At the r2SCAN+rVV10 with HSE06 band edges level, Pd(111) on a corundum-type In2O3(0001) substrate shows an electron barrier of 0.68 eV.

At the r2SCAN+rVV10 with HSE06 band edges level, the PtSn(10-11)/cubic GaN(100) interface (remark: this method failed a lab check: a barrier's change between two metals on one substrate) shows an electron barrier of 1.48 eV and a hole barrier of 1.52 eV.

At the r2SCAN+rVV10 with HSE06 band edges level, Rh(001) on a LaScO3(001) substrate shows an electron barrier of 2.72 eV.

At the r2SCAN+rVV10 with HSE06 band edges level, the YGa2(11-20)/Fe3Al2Si3(001) interface (remark: this method failed a lab check: a barrier's change between two metals on one substrate) shows an electron barrier of 0.83 eV and a hole barrier of 0.17 eV.

At the r2SCAN with HSE06 band edges level, NiGe/β-Ga2O3(100) (remark: this method failed its lab check) shows an electron barrier of 0.33 eV and a hole barrier of 3.85 eV.

At the r²SCAN level, Cl as an interstitial at the interface of TiSi(010) on Si(110) (1.59×10¹⁴ per cm²) (remark: another sort of site lies lower; a lone dopant may differ; an idealized interface; this method failed its lab check) shows an electron barrier of 0.40 eV and a hole barrier of 0.38 eV.

At the r2SCAN+rVV10 with HSE06 band edges level, Cu(111) on AlN(10−10) (wurtzite structure) shows an electron barrier of 3.14 eV.

According to r2SCAN+rVV10 with HSE06 band edges, Fm-3m TiN(100) on P21/c La2SiO5(010) (remark: this method failed a lab check: a barrier's change between two metals on one substrate) has an electron barrier of 1.40 eV and a hole barrier of 4.84 eV.

According to r2SCAN+rVV10 with HSE06 band edges, the W2B(101)/AlSb(110) interface (remark: this method failed a lab check: a barrier's change between two metals on one substrate) has an electron barrier of 0.996 eV and a hole barrier of 0.558 eV.

At the r2SCAN with HSE06 band edges level, Hf2Ga3/c-BN(001) (remark: this method failed its lab check) shows an electron barrier of 2.65 eV and a hole barrier of 3.14 eV.

At the r2SCAN with HSE06 band edges level, Nb5Si3/AlN(000-1) (remark: this method failed its lab check) shows an electron barrier of 2.40 eV and a hole barrier of 3.21 eV.

At the r2SCAN+rVV10 with HSE06 band edges level, Ag(111) on a LaGaO3(120) substrate shows an electron barrier of 2.47 eV.

At the r2SCAN+rVV10 with HSE06 band edges level, the Na(110)/YTaO4(001) interface (remark: this method failed a lab check: a barrier's change between two metals on one substrate) shows an electron barrier of 0.338 eV and a hole barrier of 5.29 eV.

According to r2SCAN+rVV10 with HSE06 band edges, Fd-3m LaMg2(100) on F-43m GaP(100) (remark: this method failed a lab check: a barrier's change between two metals on one substrate) has an electron barrier of 1.16 eV and a hole barrier of 1.05 eV.

According to r2SCAN+rVV10 with HSE06 band edges, Pnma NiSi(001) on Pmn21 AgCu2PS4(110) (remark: this method failed a lab check: a barrier's change between two metals on one substrate) has an electron barrier of 1.20 eV and a hole barrier of 1.30 eV.

At the r2SCAN+rVV10 with HSE06 band edges level, CuAu(101) on a GaN(11−20) substrate shows an electron barrier of 1.51 eV.